At the derived from AMSET without the carriers' screening of phonons (r2SCAN's bands fitted to HSE06's, with spin-orbit coupling), and from the phonons' Boltzmann equation (r2SCAN+rVV10) level, La3InTe6 in Cmc21, orthorhombic shows an n-type zT_max at 900 K with κ_lat extrapolated from 300 K of 0.919.